First-principles data

Ba1 Ga1 H5 [R32] by PBE => magnetic moment 0.00 μB per formula unit
gamma-Mo4O11 [Pnma] by r2SCAN => magnetic moment 0.00 μB per formula unit
As4 Co3 La2 Pd1 [P-4m2] by r2SCAN => magnetic moment 0.00 μB per formula unit
S1 Sb4 Sc5 [I4/mmm] by r2SCAN => magnetic moment 0.00 μB per formula unit
O12 Rh1 Ru1 Sr8 [R-3] by HSE06 (remark: another spin order may be lower) => magnetic moment 3.00 μB per formula unit
Au3 Cs1 Ga2 [Pnma] by r2SCAN => magnetic moment 0.00 μB per formula unit
I1 Na1 S5 Zn5 [Pca21] by r²SCAN+rVV10 => magnetic moment 0.00 μB per formula unit
Ca1 Pt1 Zn1 [Pnma] by r2SCAN => magnetic moment 0.00 μB per formula unit
Li1 Na1 O6 Ta2 [Immm] by PBEsol => magnetic moment 0.00 μB per formula unit
Cr1 N4 W3 [P3m1] by PBEsol (remark: another spin order may be lower) => magnetic moment 1.90 μB per formula unit
Cl1 Nb1 O5 W1 [P21] by r²SCAN+rVV10 => magnetic moment 0.00 μB per formula unit
Sc5B6 [R-3m] by r2SCAN => magnetic moment 0.95 μB per formula unit